{"formula": "In2SeS", "sg": "P-6m2, No. 187", "xc": "rev-vdW-DF2", "unit-cell volume [Å³]": 227.1, "number of formula units Z": 2}
{"formula": "Hg2Ge2N3As", "sg": "C2", "xc": "LDA", "cell volume V [Å³]": 248.5, "number of formula units Z": 2}